HSE predicts that Ru2Cu (space group R32) has a unit cell volume (hexagonal axes, Z = 6) of 231.8 Å³.